Computed values

optB88-vdW run on BaMg3Te4 (P63/mmc, no. 194) finished: unit cell volume (16 atoms) = 496.2 Å³
PET-OMAD-S (machine-learned potential) run on ordered LaSc1.5Ga0.5N3 (Pm, no. 6) finished: volume of the unit cell = 155.9 Å³, number of atoms in the cell = 12
DFT-r2SCAN run on ZrCrP (I4/mmm) finished: unit cell volume = 185.6 Å³, number of formula units Z = 4
DFT-r2SCAN run on Na2SrCdBi2 (Pmc21) finished: cell volume V = 375.1 Å³, number of formula units Z = 2
DFT-PBEsol run on MgAg2SiS4 (I-4, no. 82) finished: unit cell volume (Z = 2) = 336.7 Å³, volume per atom = 21.04 Å³
PET-OMAD-S (machine-learned potential) run on hcp cesium finished: unit cell volume (2 atoms) = 231.1 Å³, volume per atom = 115.5 Å³
DFT-PBEsol run on V6MoWMn8 (Fmmm, no. 69) finished: volume of the unit cell = 763.7 Å³, number of formula units Z = 4, volume per atom = 11.93 Å³
DFT (LDA) run on KNaAl2Po3Te (C2) finished: cell volume V = 488.4 Å³, number of formula units Z = 2, volume per atom = 30.52 Å³